Calculated properties

formula; symmetry; functional; result
monoclinic Mn2NiO6; C2/m, #12; r2SCAN+U+rVV10; "mh* (∥ b) 3.1 m₀; mh* along a 3.1 m₀; hole effective mass perpendicular to the ab plane 12 m₀"
orthorhombic CdPb2SrF8; Pmmm, #47; HSE06; computed band-gap energy 5.08 eV
CaGeF; R-3m; r2SCAN; "effective mass of electrons in the (001) plane 0.22 m₀; effective electron mass in the c direction 2.9 m₀"
tetragonal Au2Hf; I4/mmm, #139; r2SCAN; "ρ 17.27 g/cm³; energy relative to competing phases -40 meV atom⁻¹; atomisation energy per atom 5.00 eV per atom; DOS at EF 0.37 per eV per atom"